Calculated properties

At the HSE06 level, BaLaPt₂Bi₂ (P3̄m1) shows a cell volume per atom of 29.1 A^3/atom.

According to r2SCAN, ordered Pt₂Al₁.₅In₁.₅ (Cm) has a cell volume per atom of 17.9 A^3/atom.